ZnBa2SbO6 in Fm-3m, #225 / SevenNet-0 (machine-learned potential) / polycrystalline longitudinal sound velocity: 4.692 km/s / S-wave velocity of the polycrystalline material: 2.177 km/s / elastic-constant Debye temperature T_D: 301.1 K
Al3Sc(111) on top of TiSi(001) / r²SCAN+rVV10 / separation work: 2.39 J/m2 / work of adhesion (capped at twice the metal surface energy): 2.39 J/m2 / contact angle: 53 ° / interface distance d_int: 1.92 Å
CaScSeS in R3m / r²SCAN / atomic volume: 21.3 Å³ per atom
amorphous Hf0.8P0.2O2.1 on Ge / dielectric-dependent PBE0 (remark: a learned potential made the glass; this method failed its lab check) / theoretical gate dielectric bandgap: 6.957 eV
PtFe2 in P63/mmc, #194 / r²SCAN / Re(ε) at 633 nm: 2.0 / ε_2 at 633 nm: 25
BaSO4 in Pnma, (100) surface, ending in BaO over 3 O / r²SCAN / surface formation energy: 0.67 J/m2
IrCaKH6 in F-43m, #216 / r²SCAN / highest NQR transition frequency for H: 0.060 MHz
Zn2Co2La5 in Cmce, #64 / r²SCAN / Re(ε) at 633 nm: -6.7 / ε_2 at 633 nm: 24
SnSrSe2 in P4/mmm, #123 / r²SCAN / atomic volume: 29.2 Å³ per atom
Ca2Ge7O16 in P-4b2, Ca migration by the vacancy mechanism, charge: 2, path: the easiest that leads in all three directions / r²SCAN on a learned potential's paths / activation energy for migration in all three dimensions: 2.46 eV
SrSeO4 in Cmcm, #63 / r²SCAN / CBM effective mass: 0.59 m₀
Ba8As5F in I-4 / r²SCAN + SOC (remark: The undoped crystal's own electrons and holes change the coefficient by 10 μV/K or more up to 10¹⁸ per cm³ at 900 K, and the second set's often at heavier doping and lower temperature too. Those values hang on the gap, and on giving electrons and holes the same relaxation time. r2SCAN usually makes a gap too narrow. HSE06 gives these bands a gap of 1.40 eV) / S_undoped(600 K): -378 uV/K / S_undoped(900 K): -357 uV/K